{"compound": "Hg2GeSiAs4", "space_group": "I-4", "method": "r2SCAN+rVV10", "total magnetic moment per atom [μ_B/atom]": 0.0}
{"compound": "MgBe7Te8", "space_group": "C2", "method": "r2SCAN+rVV10", "total magnetic moment per atom [μ_B/atom]": 0.0}
{"compound": "Fe5Ga2Si", "space_group": "I4/mmm", "method": "PBEsol", "total magnetic moment per atom [μ_B/atom]": 0.3}
{"compound": "MoCoRhGa", "space_group": "P4/mmm", "system": "2 + 2 superlattice", "method": "PBEsol", "total magnetic moment per atom [μ_B/atom]": 0.2}
{"compound": "SrZrFe4Ge4", "space_group": "C2/m", "system": "spins ferromagnetic", "method": "SCAN", "total magnetic moment per atom [μ_B/atom]": 0.9}
{"compound": "LuZrN2", "space_group": "P4/nmm", "method": "r2SCAN", "total magnetic moment per atom [μ_B/atom]": 0.0}
{"compound": "CaLaY14", "space_group": "Amm2", "method": "r2SCAN", "total magnetic moment per atom [μ_B/atom]": 0.1}
{"compound": "InGe2", "space_group": "R-3m", "method": "r2SCAN", "total magnetic moment per atom [μ_B/atom]": 0.0}
{"compound": "Y7Cu3", "space_group": "P63mc", "method": "r2SCAN", "total magnetic moment per atom [μ_B/atom]": 0.2}
{"compound": "CsOs2O6", "space_group": "Fd-3m", "method": "HSE06+D3", "total magnetic moment per atom [μ_B/atom]": 0.0}
{"compound": "Pd3Bi2S2", "space_group": "I213", "method": "r2SCAN+rVV10", "total magnetic moment per atom [μ_B/atom]": 0.0}
{"compound": "FePt9In2", "space_group": "P4/mmm", "method": "r2SCAN", "total magnetic moment per atom [μ_B/atom]": 0.4}
{"compound": "PtGaSe", "space_group": "Pca21", "method": "r2SCAN", "total magnetic moment per atom [μ_B/atom]": 0.0}
{"compound": "Nb5Fe", "space_group": "P4/mmm", "method": "LDA", "remark": "doubtful", "total magnetic moment per atom [μ_B/atom]": 0.1}
{"compound": "monoclinic CuO", "method": "vdW-DF-cx", "total magnetic moment per atom [μ_B/atom]": 0.0}
{"compound": "MgCuZn3", "space_group": "P63/mmc", "method": "r2SCAN", "total magnetic moment per atom [μ_B/atom]": 0.0}